DFT results

## C14H13AgBF4N5 (P-1)
r2SCAN+rVV10 results
electron effective mass m*: 12.00 m₀

## Rb3MoN3 (Cmcm)
r2SCAN results
electron effective mass m*: 0.58 m₀

## Er2Zn(SO4)2(TeO3)2 (P-1)
r2SCAN results
electron effective mass m*: 2.70 m₀

## C12H6O4S4 (P2_1/c)
r2SCAN+rVV10 results
electron effective mass m*: 2.00 m₀

## C16H18ClNO2S (P-1)
r2SCAN+rVV10 results
electron effective mass m*: 11.00 m₀

## AgZnPS4 (Pna2_1)
r2SCAN results
electron effective mass m*: 1.20 m₀

## TiMnPtAl (F-43m)
TASK results
electron effective mass m*: 0.89 m₀

## HgCd3As2Br2 (Pmma)
r2SCAN+rVV10 results
electron effective mass m*: 0.17 m₀

## HfZrSn2O8 (Pm)
PBEsol results
electron effective mass m*: 0.48 m₀

## Ba2OS (Cmc2_1)
r2SCAN+rVV10 results
electron effective mass m*: 0.57 m₀

## Cs3KAu2P2 (Pm)
r2SCAN+D3(BJ)-ATM results
electron effective mass m*: 0.40 m₀

## Mg2As2O7 (P-1)
LDA results
electron effective mass m*: 0.41 m₀

## Ca2BiIrO8 (Cmmm)
r2SCAN results
electron effective mass m*: 2.90 m₀

## CsBaVS4 (P2_1/m)
r2SCAN+rVV10 results
electron effective mass m*: 3.80 m₀

## Fr2ReBr6 (Fm-3m)
r2SCAN+rVV10 results
electron effective mass m*: 2.20 m₀

## MgLi2TiSe4 (I-4)
r2SCAN+D3(BJ)-ATM results
electron effective mass m*: 2.01 m₀